[r²SCAN] WTi [#227]: unit-cell volume = 257.9 Å³, number of atoms in the cell = 16
[GFN1-xTB (tight binding)] fluorite-type RuO2: volume of the conventional unit cell (12 atoms) = 120.3 Å³
[PET-OMat-S (machine-learned potential)] Al2WTi [#123]: unit-cell volume = 63.34 Å³, number of formula units Z = 1
[PBE] Ti3TaSi4 [#47]: unit cell volume (8 atoms) = 119.5 Å³
[r²SCAN] InAg [#156]: cell volume V (4 atoms) = 84.54 Å³
[r²SCAN] TiSiP2N6 [C2/c]: cell volume V = 359.2 Å³, number of formula units Z = 4
[r²SCAN] Co2CaN2 [#140]: unit cell volume (Z = 4) = 274.1 Å³
[PBEsol+SOC] Zr3ScN4 [#221]: cell volume V (Z = 1) = 93.16 Å³
[PET-OMat-S (machine-learned potential)] InCu [Pm-3m]: cell volume = 35.26 Å³, number of formula units Z = 1, volume per atom = 17.63 Å³
[r²SCAN] NiYB4 [#139]: unit cell volume = 480.0 Å³, number of atoms in the cell = 48, volume per atom = 10.00 Å³
[r2SCANh] Al2MgGeAs4 [#82]: volume of the conventional unit cell (Z = 2) = 377.0 Å³, volume per atom = 23.56 Å³
[PBEsol] anatase (TiO2): volume of the conventional unit cell = 136.0 Å³, number of atoms in the cell = 12
[MS-PBEl] Y2O [#70]: unit-cell volume = 491.1 Å³, number of atoms in the cell = 24
[r2SCAN+rVV10] V2SrTl4O8 [#88]: unit-cell volume (Z = 4) = 1121 Å³
[r2SCAN+rVV10] K4TeS2 [#166]: cell volume V (hexagonal axes) = 693.2 Å³, number of atoms in the cell = 21
[r²SCAN] Ta2W3C2N3 [Amm2]: cell volume V = 211.6 Å³, number of atoms in the cell = 20
[PBEsol] SnTiBa2O6 [#123]: volume of the conventional unit cell = 133.3 Å³, number of atoms in the cell = 10
[PBEsol] LiO3Br [R3m]: unit-cell volume (hexagonal axes, 15 atoms) = 237.5 Å³
[PBEsol] In3Rh [#136]: unit-cell volume = 347.6 Å³, number of formula units Z = 4
[r2SCAN+SOC] InCu2Au2 [#12]: cell volume V (10 atoms) = 157.9 Å³, volume per atom = 15.79 Å³
[PBE] PbZn3Fe2La2 [#63]: conventional cell volume = 684.5 Å³, number of formula units Z = 4, volume per atom = 21.39 Å³
[r²SCAN] ZnCdSb2 [#29]: volume of the conventional unit cell = 429.4 Å³, number of atoms in the cell = 16, volume per atom = 26.84 Å³
[r²SCAN] LaCa3Si8 [#115]: unit cell volume = 251.3 Å³, number of formula units Z = 1, volume per atom = 20.94 Å³
[r2SCAN+rVV10] delafossite CuScO2 [R-3m]: unit cell volume (hexagonal axes, Z = 3) = 151.2 Å³
[SOGGA] MgLa2ZrO6 [R-3]: unit cell volume (hexagonal axes) = 386.4 Å³, number of formula units Z = 3, volume per atom = 12.88 Å³
[PBEsol] InBN2 [#115]: unit-cell volume = 39.65 Å³, number of atoms in the cell = 4
[r²SCAN] FeAgCsF6 [#15]: unit cell volume = 615.2 Å³, number of atoms in the cell = 36
[r²SCAN] Ag2PdMo [#129]: unit-cell volume = 128.5 Å³, number of formula units Z = 2, volume per atom = 16.06 Å³
[PET-OMAD-S (machine-learned potential)] Cu2GeSeTe2 [#8]: unit cell volume = 295.1 Å³, number of formula units Z = 2
[PET-OMat-S (machine-learned potential)] TlAgTe [#62]: unit cell volume (Z = 4) = 347.6 Å³
[r2SCAN+rVV10] Bi3Cu3Ni2 [#12]: volume of the unit cell (64 atoms) = 1173 Å³, volume per atom = 18.33 Å³
[r2SCAN+rVV10] TlBi2Cl7 [P-1]: unit cell volume (20 atoms) = 569.6 Å³